Simulation summary

With r²SCAN with HSE06 band edges, we obtain for the interface between IrNb and a-SiO<sub>2</sub> (remark: a learned potential made the glass; doubtful) a Schottky barrier to the valence band of 5.243 eV.
Calculations on La<sub>8</sub>PtGe<sub>5</sub> (I-4) with r2SCAN meta-GGA yield a number of electrons in occupied 4s states per Ge atom of 1.4, a DOS-weighted average of E − E<sub>F</sub> over occupied Ge 4s states of -7.62 eV, a number of electrons in occupied 4p states per Ge atom of 3.0 and a DOS-weighted average of E − E<sub>F</sub> over occupied Ge 4p states of -1.43 eV.
With HSEsol, we obtain for corundum-type Ti2O3 (R-3c) (remark: in its own antiferromagnetic order) a total magnetic moment per atom of 0.00 μB/atom.
Calculations on the (100) surface of K3BS3 (P21/c) (ending in K over S, from the bulk band edges) with HSE06 hybrid DFT yield a surface EA of 0.61 eV.